1. MgS (space group P6₃/mmc, No. 194): r²SCAN heat of formation -1.63 eV/atom [observed: MgS (Fm-3m): formation enthalpy = -1.793 eV/atom (298.15 K)]
2. CrPS₃ (space group C2/m, No. 12): rev-vdW-DF2 heat of formation -0.46 eV/atom
3. LiFeTaS3 (space group P3m1): r2SCAN+rVV10 heat of formation -1.08 eV/atom
4. Rb2MgI2Cl2 (space group I4/mmm): PBEsol heat of formation -1.67 eV/atom
5. LaScNi2Al2 (space group P-3m1): PBEsol heat of formation -0.50 eV/atom
6. Hf₂NTa (space group Cmmm, No. 65): OFR2 heat of formation -0.88 eV/atom
7. HfZr3Pb2As2 (space group P-6m2): PET-OMat-S (machine-learned potential) heat of formation -0.63 eV/atom
8. V5Te2 (space group I4/mmm): PET-OMat-S (machine-learned potential) (remark: doubtful: it includes the strain energy of another functional's geometry) heat of formation -0.11 eV/atom
9. LiO₄OsRb₃ (space group C2/c, No. 15): r²SCAN heat of formation -1.54 eV/atom
10. EuIr₂Si₂ (space group I4/mmm, No. 139): r2SCANh heat of formation -1.08 eV/atom
11. double perovskite HfLa₂MgO₆: r²SCAN heat of formation -3.63 eV/atom
12. Y4C2SbAs (space group P-6m2): PET-OMat-S (machine-learned potential) heat of formation -0.73 eV/atom
13. Li4MgCdSn2 (space group P-4m2): r²SCAN heat of formation -0.38 eV/atom
14. AlAu₄ (space group P2₁3, No. 198): r²SCAN heat of formation -0.21 eV/atom
15. F₆MnSr (space group R-3m, No. 166): r²SCAN heat of formation -3.34 eV/atom
16. Ba₃FeO₉Sn₂ (space group P-3m1, No. 164): r2SCAN+U heat of formation -2.39 eV/atom
17. CaP₆Pt₄ (space group C2/c, No. 15): r²SCAN heat of formation -0.94 eV/atom
18. Pb₃Se₃TeZn (space group Pm, No. 6): LDA (remark: doubtful: it includes the strain energy of another functional's geometry) heat of formation -0.32 eV/atom
19. Co₂In₂Ir₂MnTi (space group P-4m2, No. 115): r²SCAN heat of formation -0.35 eV/atom
20. Ba3Hf2ZrO9 (space group P-3m1): SevenNet-0 (machine-learned potential) heat of formation -3.37 eV/atom
21. LaPt₂Si (space group Cmcm, No. 63): r²SCAN heat of formation -1.24 eV/atom
22. AsHgS₂ (space group C2, No. 5): r2SCAN+rVV10 heat of formation -0.15 eV/atom
23. In₄IrZn (space group I4/mcm, No. 140): r²SCAN heat of formation -0.18 eV/atom
24. Ti3Ta3Si4 (space group Amm2): AM05 (remark: doubtful: it includes the strain energy of another functional's geometry) heat of formation -0.83 eV/atom